First-principles data

Task: estimate the r2SCAN+rVV10 result for ZrO2(−111) (baddeleyite type) covered by Ni(111).
Answer: equilibrium interface separation deq 1.39 Å